SrAl2S4 (space group Fddd), interstitial Al by HSE06 (remark: further charges may be stable) → (3+/+) CTL above the VBM 1.62 eV, (3+/+) CTL below the CBM 3.20 eV, (+/-) CTL above the VBM 3.27 eV, (+/-) CTL below the CBM 1.54 eV
Mg2CdZnSe4 (space group I-42m), Li on Zn's site by r²SCAN+rVV10 with HSE06 band edges → (0/-) CTL above the VBM 0.61 eV, (0/-) CTL below the CBM 2.10 eV
BaSi6N8 (space group Imm2), N vacancy, site 4c at 0.22 0 0.54 by r²SCAN with HSE06 band edges → (2+/+) CTL above the VBM 0.15 eV, (2+/+) CTL below the CBM 4.37 eV, (+/0) CTL above the VBM 3.34 eV, (+/0) CTL below the CBM 1.17 eV, (0/-) CTL above the VBM 3.75 eV, (0/-) CTL below the CBM 0.77 eV
diamond cubic Si, complex of an interstitial O atom and N on a lattice site by r²SCAN → (+/0) CTL above the VBM 0.00 eV, (0/-) CTL above the VBM 0.72 eV
wurtzite ZnO, complex of S at the O position and Cu at the Zn position by r²SCAN (remark: Cu_Zn–S_O(+4) may not be converged; Cu_Zn–S_O can rearrange into a lower defect) → (4+/2+) CTL above the VBM -0.72 eV
tetragonal Ba<sub>3</sub>Hf<sub>2</sub>O<sub>7</sub> (space group I4/mmm, #139), F at the O position, reduced coordinates (0, 0, 0.31), position 4e by r²SCAN with HSE06 band edges → (+/0) CTL above the VBM 5.18 eV, (+/0) CTL below the CBM 0.01 eV
black P (space group Cmce, #64), native P interstitial by HSE06 (remark: further charges may be stable) → (0/-) CTL above the VBM 0.02 eV
monoclinic Sr<sub>2</sub>SmSbO<sub>6</sub> (space group P2<sub>1</sub>/c, #14), N at the O position, reduced coordinates (0.27, 0.69, 0.04), position 4e by r²SCAN with HSE06 band edges (remark: 4f levels left out) → (3+/2+) CTL above the VBM 0.47 eV, (3+/2+) CTL below the CBM 5.16 eV, (2+/+) CTL above the VBM 1.38 eV, (2+/+) CTL below the CBM 4.25 eV, (+/0) CTL above the VBM 1.50 eV, (+/0) CTL below the CBM 4.13 eV
wurtzite CdTe (space group P63mc), Te vacancy by DD-RSH-CAM → (2+/0) CTL above the VBM 1.11 eV, (2+/0) CTL below the CBM 0.91 eV
monoclinic Cd<sub>2</sub>Si<sub>2</sub>AsP<sub>3</sub> (space group C2, #5), Si vacancy defect by r²SCAN with HSE06 band edges (remark: further charges may be stable) → (2-/3-) CTL above the VBM 1.63 eV, (2-/3-) CTL below the CBM 0.28 eV, (3-/4-) CTL above the VBM 1.65 eV, (3-/4-) CTL below the CBM 0.26 eV
monoclinic WO(P<sub>2</sub>O<sub>7</sub>) (space group C2/m, #12), interstitial Cu atom by r²SCAN+rVV10 with HSE06 band edges (remark: further charges may be stable) → (2+/+) CTL above the VBM 1.70 eV, (2+/+) CTL below the CBM 1.89 eV, (+/0) CTL above the VBM 2.89 eV, (+/0) CTL below the CBM 0.71 eV
α-Al<sub>2</sub>O<sub>3</sub> (space group R-3c, #167), complex of an O vacancy defect and Ga at the Al position by r²SCAN → (2+/0) CTL above the VBM 2.39 eV, (0/-) CTL above the VBM 6.34 eV, (-/2-) CTL above the VBM 6.63 eV